Simulation summary

We ran r²SCAN with HSE06 band edges on La on Ca's site in CaV2O6 [C2/m] and found that its zero phonon line (hole capture at charge 0) is 3.45 eV, its relaxation energy (hole capture at charge 0) is 0.36 eV, its mean phonon energy (hole capture at charge 0) is 98 meV, its lower bound on the Huang Rhys factor (hole capture at charge 0) is 3.7, its classical barrier to nonradiative capture (hole capture at charge 0) is 6.62 eV and its emission peak if radiative (hole capture at charge 0) is 3.09 eV.
We ran DD-RSH-CAM on substitutional Mg on the W site (MgW) in 2H-WSe2 (remark: further charges may be stable) and found that its zero phonon line (electron capture at charge 0) is 1.17 eV, its relaxation energy (electron capture at charge 0) is 0.06 eV, its emission peak if radiative (electron capture at charge 0) is 1.11 eV and its emission width at 300 K (electron capture at charge 0) is 0.13 eV.
We ran r²SCAN with HSE06 band edges on substitutional N on the O site (NO) in cubic Lu2Sn2O7 [Fd-3m] (site 48f at 0.41 0.12 0.12) and found that its zero phonon line (electron capture at charge 0) is 2.44 eV, its relaxation energy (electron capture at charge 0) is 1.23 eV, its mean phonon energy (electron capture at charge 0) is 49 meV, its lower bound on the Huang Rhys factor (electron capture at charge 0) is 25.2, its classical barrier to nonradiative capture (electron capture at charge 0) is 0.30 eV and its emission peak if radiative (electron capture at charge 0) is 1.21 eV.
We ran r²SCAN+rVV10 with HSE06 band edges on a C-site vacancy (VC) in orthorhombic AgC6F5 [Cmcm] (site 4c at 0 0.4 0.25) (remark: further charges may be stable) and found that its zero phonon line (hole capture at charge -1) is 2.11 eV, its relaxation energy (hole capture at charge -1) is 0.29 eV, its emission peak if radiative (hole capture at charge -1) is 1.83 eV and its emission width at 300 K (hole capture at charge -1) is 0.43 eV.
When interstitial O (O_i) in triclinic Ag2Mo2O7 is calculated with r²SCAN with HSE06 band edges, the zero phonon line (hole capture at charge -1) is 1.76 eV and the relaxation energy (hole capture at charge -1) is 1.18 eV.
When substitutional Zr on the Y site (ZrY) in monoclinic Rb2YScTe4 [P2/m] is calculated with r²SCAN+rVV10 with HSE06 band edges, the zero phonon line (hole capture at charge 0) is 1.19 eV, the relaxation energy (hole capture at charge 0) is 0.25 eV, the mean phonon energy (hole capture at charge 0) is 20 meV, the lower bound on the Huang Rhys factor (hole capture at charge 0) is 12.9, the classical barrier to nonradiative capture (hole capture at charge 0) is 0.87 eV and the emission peak if radiative (hole capture at charge 0) is 0.94 eV.
We ran r²SCAN with HSE06 band edges on substitutional Al on the Ti site (AlTi) in monoclinic ZnTi(BO3)2 [P2_1/c] (remark: further charges may be stable) and found that its zero phonon line (electron capture at charge 0) is 3.10 eV, its relaxation energy (electron capture at charge 0) is 1.14 eV, its mean phonon energy (electron capture at charge 0) is 90 meV, its lower bound on the Huang Rhys factor (electron capture at charge 0) is 12.6, its classical barrier to nonradiative capture (electron capture at charge 0) is 0.84 eV and its emission peak if radiative (electron capture at charge 0) is 1.96 eV.
We ran r²SCAN with HSE06 band edges on interstitial Sc (Sc_i) in orthorhombic SrSc2O4 [Pnma] and found that its zero phonon line (hole capture at charge +2) is 3.70 eV, its relaxation energy (hole capture at charge +2) is 1.07 eV, its mean phonon energy (hole capture at charge +2) is 61 meV, its lower bound on the Huang Rhys factor (hole capture at charge +2) is 17.6 and its emission peak if radiative (hole capture at charge +2) is 2.63 eV.
When substitutional Ga on the Si site (GaSi) in α-Si3N4 (site 6c at 0.09 0.83 0.29) is calculated with r²SCAN with HSE06 band edges (remark: further charges may be stable), the zero phonon line (electron capture at charge 0) is 4.99 eV, the relaxation energy (electron capture at charge 0) is 0.75 eV, the mean phonon energy (electron capture at charge 0) is 89 meV, the lower bound on the Huang Rhys factor (electron capture at charge 0) is 8.4, the classical barrier to nonradiative capture (electron capture at charge 0) is 6.02 eV and the emission peak if radiative (electron capture at charge 0) is 4.24 eV.
When interstitial O (O_i) in triclinic K2Zn(H2P2O7)2·2H2O [P-1] is calculated with r²SCAN with HSE06 band edges, the zero phonon line (electron capture at charge -1) is 3.81 eV, the relaxation energy (electron capture at charge -1) is 2.49 eV, the mean phonon energy (electron capture at charge -1) is 96 meV, the classical barrier to nonradiative capture (electron capture at charge -1) is 0.18 eV, the emission peak if radiative (electron capture at charge -1) is 1.33 eV and the emission width at 300 K (electron capture at charge -1) is 1.18 eV.
When a F-site vacancy (VF) in tetragonal Na2UF8 [I4/mmm] is calculated with r²SCAN with HSE06 band edges, the zero phonon line (hole capture at charge 0) is 3.20 eV, the relaxation energy (hole capture at charge 0) is 1.13 eV, the mean phonon energy (hole capture at charge 0) is 60 meV, the lower bound on the Huang Rhys factor (hole capture at charge 0) is 18.9, the classical barrier to nonradiative capture (hole capture at charge 0) is 0.94 eV and the emission peak if radiative (hole capture at charge 0) is 2.06 eV.
We ran r²SCAN with HSE06 band edges on interstitial O (O_i) in rhombohedral Y3IrO6 [R-3] (remark: further charges may be stable) and found that its zero phonon line (electron capture at charge -1) is 2.56 eV, its relaxation energy (electron capture at charge -1) is 1.37 eV, its emission peak if radiative (electron capture at charge -1) is 1.19 eV and its emission width at 300 K (electron capture at charge -1) is 0.68 eV.
When an interstitial H atom (H_i) in monoclinic BiAsO4 [P2_1/c] is calculated with r²SCAN with HSE06 band edges, the zero phonon line (hole capture at charge -1) is 3.34 eV and the relaxation energy (hole capture at charge -1) is 2.78 eV.
When an O-site vacancy (VO) in calcite-type ScBO3 [R-3c] is calculated with r²SCAN with HSE06 band edges, the zero phonon line (hole capture at charge +1) is 3.59 eV, the relaxation energy (hole capture at charge +1) is 2.26 eV, the mean phonon energy (hole capture at charge +1) is 78 meV, the lower bound on the Huang Rhys factor (hole capture at charge +1) is 28.9, the classical barrier to nonradiative capture (hole capture at charge +1) is 0.19 eV and the emission peak if radiative (hole capture at charge +1) is 1.33 eV.
We ran r²SCAN with HSE06 band edges on an O-site vacancy (VO) in wadsleyite (Mg2SiO4) (site 4e at 0 0.25 0.78) (remark: further charges may be stable) and found that its zero phonon line (electron capture at charge +2) is 3.87 eV.
We ran r²SCAN with HSE06 band edges on substitutional Pm on the Na site (PmNa) in tetragonal NaZnP [P4/nmm] (remark: further charges may be stable) and found that its zero phonon line (hole capture at charge +1) is 1.22 eV, its relaxation energy (hole capture at charge +1) is 0.17 eV, its emission peak if radiative (hole capture at charge +1) is 1.05 eV and its emission width at 300 K (hole capture at charge +1) is 0.22 eV.